First-principles data

1. CuCdSnO4 [Imma, No. 74]: r2SCAN meta-GGA energy above hull (E_hull) 36 meV atom⁻¹, cohesive energy of the solid 4.16 eV/atom, crystallographic density Dx 6.66 g/cm3, ΔHf (incl. SOC) -1.355 eV/atom
2. Ac4O4(PO4)Cl [Pmn21]: r2SCAN meta-GGA energy above hull (E_hull) 2 meV atom⁻¹, cohesive energy of the solid 6.43 eV/atom, crystallographic density Dx 7.30 g/cm3, ΔHf (incl. SOC) -3.462 eV/atom
3. CaLuGaO4 [Pnma, No. 62]: r2SCAN meta-GGA energy above hull (E_hull) 0.0 meV atom⁻¹, cohesive energy of the solid 6.03 eV/atom, crystallographic density Dx 6.08 g/cm3
4. Y3Ga3Al2O12 [Ia-3d, No. 230]: r2SCAN meta-GGA energy above hull (E_hull) 0.0 meV atom⁻¹, cohesive energy of the solid 6.24 eV/atom, crystallographic density Dx 5.34 g/cm3
5. Ca2CoIrO6 [P2_1/c, No. 14]: r2SCAN+U energy above hull (E_hull) 7 meV atom⁻¹, crystallographic density Dx 6.18 g/cm3, ΔHf (incl. SOC) -2.050 eV/atom
6. KCu2TeCl8 [P-1]: r2SCAN+rVV10 energy above hull (E_hull) 53 meV atom⁻¹, cohesive energy of the solid 2.85 eV/atom, crystallographic density Dx 3.04 g/cm3, ΔHf (incl. SOC) -1.000 eV/atom
7. CsK2InBi2 [Ibam]: r2SCAN+rVV10 energy above hull (E_hull) 45 meV atom⁻¹, cohesive energy of the solid 2.21 eV/atom, crystallographic density Dx 4.61 g/cm3, ΔHf (incl. SOC) -0.476 eV/atom
8. Li7NpO6 [R3, No. 146]: r2SCAN meta-GGA energy above hull (E_hull) 35 meV atom⁻¹, cohesive energy of the solid 4.69 eV/atom, crystallographic density Dx 4.50 g/cm3, ΔHf (incl. SOC) -2.360 eV/atom
9. CuMg(SO4)2 [P2_1/c, No. 14]: r2SCAN meta-GGA energy above hull (E_hull) 0.0 meV atom⁻¹, cohesive energy of the solid 4.54 eV/atom, crystallographic density Dx 3.36 g/cm3
10. Na2ScPuTe4 [P2/m, No. 10]: r2SCAN+rVV10 energy above hull (E_hull) 13 meV atom⁻¹, cohesive energy of the solid 3.90 eV/atom, crystallographic density Dx 5.75 g/cm3, ΔHf (incl. SOC) -1.357 eV/atom
11. FeTe3O7Br [P21/c]: r2SCAN+U energy above hull (E_hull) 0.0 meV atom⁻¹, crystallographic density Dx 4.89 g/cm3, ΔHf (incl. SOC) -1.200 eV/atom
12. Na2LaPuO6 [P2_1/c, No. 14]: r2SCAN+U energy above hull (E_hull) 54 meV atom⁻¹, crystallographic density Dx 6.05 g/cm3
13. Ba2Cu5F14 [C2/c, No. 15]: r2SCAN+U energy above hull (E_hull) 0.0 meV atom⁻¹, crystallographic density Dx 5.16 g/cm3
14. Ra2PbHfO6 [Fm-3m, No. 225]: r2SCAN meta-GGA energy above hull (E_hull) 0.0 meV atom⁻¹, cohesive energy of the solid 5.63 eV/atom, crystallographic density Dx 9.96 g/cm3, ΔHf (incl. SOC) -2.690 eV/atom
15. Sr3Zr2O7 [I4/mmm, No. 139]: r2SCAN meta-GGA energy above hull (E_hull) 37 meV atom⁻¹, cohesive energy of the solid 6.51 eV/atom, crystallographic density Dx 5.16 g/cm3
16. K3Cu3As2 [R-3m]: r2SCAN meta-GGA energy above hull (E_hull) 0.0 meV atom⁻¹, cohesive energy of the solid 2.89 eV/atom, crystallographic density Dx 3.89 g/cm3
17. BaRhH3 [C222_1, No. 20]: r2SCAN meta-GGA energy above hull (E_hull) 25 meV atom⁻¹, cohesive energy of the solid 3.46 eV/atom, crystallographic density Dx 5.53 g/cm3
18. Cs8ZrMo6O24 [C2/m]: r2SCAN meta-GGA energy above hull (E_hull) 0.0 meV atom⁻¹, cohesive energy of the solid 5.29 eV/atom, crystallographic density Dx 4.38 g/cm3
19. BaAgNpSe3 [Cmcm, No. 63]: r2SCAN+rVV10 energy above hull (E_hull) 0.0 meV atom⁻¹, cohesive energy of the solid 4.74 eV/atom, crystallographic density Dx 7.19 g/cm3, ΔHf (incl. SOC) -1.637 eV/atom
20. sodium fluoroberyllate [P2_1/c, No. 14]: r2SCAN meta-GGA energy above hull (E_hull) 0.0 meV atom⁻¹, cohesive energy of the solid 4.60 eV/atom, crystallographic density Dx 2.57 g/cm3 [experiment: density 2.477 g/cm³ (γ', monoclinic, 293 K, pycnometry)]
21. ZnVP2O7 [P2_1/c, No. 14]: r2SCAN+U energy above hull (E_hull) 14 meV atom⁻¹, crystallographic density Dx 3.90 g/cm3
22. Na2BaSnO4 [I-42m]: r2SCAN meta-GGA energy above hull (E_hull) 65 meV atom⁻¹, cohesive energy of the solid 4.42 eV/atom, crystallographic density Dx 4.75 g/cm3, ΔHf (incl. SOC) -2.066 eV/atom
23. Na2Pb3NpS6 [C2/m, No. 12]: r2SCAN+rVV10 energy above hull (E_hull) 6 meV atom⁻¹, cohesive energy of the solid 4.10 eV/atom, crystallographic density Dx 6.20 g/cm3, ΔHf (incl. SOC) -1.121 eV/atom
24. Gd2GeAt2 [P-3m1, No. 164]: r2SCAN+rVV10 (remark: One compound that might be among its lowest competing phases, Gd4GeAt6 (structure by analogy, space group C2/c, with 44 atoms in its primitive cell), went uncalculated, so the energy above the hull may be too low) energy above hull (E_hull) 0.0 meV atom⁻¹